First-principles data

With r2SCAN meta-GGA, we obtain for a dilute Mn dopant in cubic CuPt7 in Fm-3m, #225 (remark: it replaces Cu) an E_sol at the solubility limit of -0.03 eV, a volume change of 2.3 Å³ per solute atom and a solute magnetic moment of 4.2 μ_B. Calculations on a dilute Sn solute in Ti3Te4 in C2/m with r2SCAN+rVV10 (remark: it replaces Te) yield an E_sol at the solubility limit of 0.78 eV and a volume change of -4.9 Å³ per solute atom. With r2SCAN meta-GGA, we obtain for a dilute Te dopant in tetragonal O3RuSr in I4/mcm, #140 (remark: it replaces Ru) an E_sol at the solubility limit of 1.48 eV and a volume change of 5.7 Å³ per solute atom. Calculations on a dilute Mo dopant in hexagonal DyGa3Ni2 in P6/mmm, #191 with r2SCAN meta-GGA (remark: it replaces Ga; 4f moments left out) yield an E_sol at the solubility limit of 1.08 eV, a volume change of 3.7 Å³ per solute atom and a solute magnetic moment of 0.6 μ_B.